At the r2SCAN+rVV10 shifted to the HSE06 gap level, the Cs-K-Na-Bi compound CsK3Na2Bi2 (P3m1) shows a long-wavelength refractive index of 2.83, an electronic dielectric constant of 7.99, an index of refraction n for 589 nm light of 3.15, an optical anisotropy Δn in the long-wavelength limit of 0.168, a 589 nm birefringence of 0.133 and a photon energy at which the direct absorption coefficient reaches 1 μm⁻¹ of 0.66 eV. According to r2SCAN+rVV10 shifted to the HSE06 gap, Ba2MgBiSb (Cmc21) has a long-wavelength refractive index of 3.10, an electronic dielectric constant of 9.60, an index of refraction n for 589 nm light of 4.09, an optical anisotropy Δn in the long-wavelength limit of 0.059, a 589 nm birefringence of 0.250 and a photon energy at which the direct absorption coefficient reaches 1 μm⁻¹ of 1.37 eV. According to r2SCAN+U shifted to the HSE06 gap, Fe6O7F5 (Pm) has a long-wavelength refractive index of 2.27, an electronic dielectric constant of 5.15, an index of refraction n for 589 nm light of 3.38, an optical anisotropy Δn in the long-wavelength limit of 0.501, a 589 nm birefringence of 2.192 and a photon energy at which the direct absorption coefficient reaches 1 μm⁻¹ of 2.09 eV. At the r2SCAN+rVV10 shifted to the HSE06 gap level, C16H32CoN2O16P4 (P-1) shows a long-wavelength refractive index of 1.54, an electronic dielectric constant of 2.38, an index of refraction n for 589 nm light of 1.56, an optical anisotropy Δn in the long-wavelength limit of 0.117, a 589 nm birefringence of 0.123 and an Abbe's number of 67. According to r2SCAN+rVV10 shifted to the HSE06 gap, Tl3Ho2PuS6 (C2/m) has a long-wavelength refractive index of 2.46, an electronic dielectric constant of 6.05, an index of refraction n for 589 nm light of 2.58, an optical anisotropy Δn in the long-wavelength limit of 0.022, a 589 nm birefringence of 0.018 and a photon energy at which the direct absorption coefficient reaches 1 μm⁻¹ of 2.61 eV. According to r2SCAN+rVV10 shifted to the HSE06 gap, CsPrHgSe3 (Cmcm) has a long-wavelength refractive index of 2.44, an electronic dielectric constant of 5.95, an index of refraction n for 589 nm light of 2.68, an optical anisotropy Δn in the long-wavelength limit of 0.176, a 589 nm birefringence of 0.241 and a photon energy at which the direct absorption coefficient reaches 1 μm⁻¹ of 2.36 eV. According to r2SCAN shifted to the HSE06 gap, Al2CS (I-42d) has a long-wavelength refractive index of 2.42, an electronic dielectric constant of 5.85, an index of refraction n for 589 nm light of 2.52, an optical anisotropy Δn in the long-wavelength limit of 0.057, a 589 nm birefringence of 0.066 and a photon energy at which the direct absorption coefficient reaches 1 μm⁻¹ of 3.70 eV. According to r2SCAN+rVV10 shifted to the HSE06 gap, C21H14F2O2 (P-1) has a long-wavelength refractive index of 1.86, an electronic dielectric constant of 3.48, an index of refraction n for 589 nm light of 1.97, an optical anisotropy Δn in the long-wavelength limit of 0.520, a 589 nm birefringence of 0.685 and an Abbe's number of 8.4. At the r2SCAN shifted to the HSE06 gap level, PbPdIrO6 (P-31c) shows a long-wavelength refractive index of 4.11, an electronic dielectric constant of 16.9, an index of refraction n for 589 nm light of 2.88, an optical anisotropy Δn in the long-wavelength limit of 0.810, a 589 nm birefringence of 1.843 and a photon energy at which the direct absorption coefficient reaches 1 μm⁻¹ of 0.71 eV. According to r2SCAN shifted to the HSE06 gap, NH4KI2 (I41/amd) has a long-wavelength refractive index of 1.71, an electronic dielectric constant of 2.92, an index of refraction n for 589 nm light of 1.75, an optical anisotropy Δn in the long-wavelength limit of 0.012, a 589 nm birefringence of 0.012 and an Abbe's number of 26. According to r2SCAN shifted to the HSE06 gap + SOC, RbIrCdH6 (rubidium iridium cadmium hydride) (P312) has a long-wavelength refractive index of 1.90, an electronic dielectric constant of 3.63, an index of refraction n for 589 nm light of 1.95, an optical anisotropy Δn in the long-wavelength limit of 0.141, a 589 nm birefringence of 0.165 and an Abbe's number of 25. At the r2SCAN+rVV10 shifted to the HSE06 gap level, Rb3PuSb2Te6 (C2/m) shows a long-wavelength refractive index of 2.89, an electronic dielectric constant of 8.37, an index of refraction n for 589 nm light of 3.38, an optical anisotropy Δn in the long-wavelength limit of 0.353, a 589 nm birefringence of 0.695 and a photon energy at which the direct absorption coefficient reaches 1 μm⁻¹ of 2.14 eV.